{"compound": "LaTeCl", "space_group": "P4/nmm", "method": "r²SCAN+rVV10, Reuss's bound at 300 K", "Reuss bulk modulus at 300 K from dispersion-corrected r2SCAN [GPa]": 59.5}